DFT results

Li4AgI5 in R3m; DFT (PBEsol); cell volume (hexagonal axes): 964.6 Å³; number of atoms in the cell: 30
IrV2Ti in P4_2/mmc, No. 131; DFT (PBEsol); cell volume: 110.5 Å³; number of atoms in the cell: 8
LiRh2Bi in Fm-3m; r²SCAN+rVV10; cell volume: 246.1 Å³; number of formula units Z: 4
thortveitite-type cadmium pyroarsenate; r²SCANh; cell volume (22 atoms): 300.5 Å³
SrMgGe in P-6m2; PET-OMat-S (machine-learned potential); cell volume: 85.59 Å³; number of atoms in the cell: 3
BaLiKCl4 in P2_1/m, No. 11; r²SCAN+rVV10; cell volume (Z = 2): 369.7 Å³
Ca3SeTe2 in P-3m1, No. 164; HSE06 hybrid DFT; cell volume (Z = 1): 181.7 Å³
MoFeSrO4 in Pmc2_1, No. 26; r²SCAN+U; cell volume: 337.4 Å³; number of atoms in the cell: 28
GeV2Se5 in R-3m; r²SCAN+rVV10; cell volume (hexagonal axes): 519.8 Å³; number of formula units Z: 3; volume per atom: 21.66 Å³
Pt4RhPdTa6 in I4/mmm, No. 139; HISS; cell volume (Z = 2): 379.3 Å³
zinc thioaluminate in P-42m, No. 111; MS2; cell volume (Z = 1): 142.9 Å³
CdMg2TeSe2 in P2_1, No. 4; optB88-vdW; cell volume (12 atoms): 356.6 Å³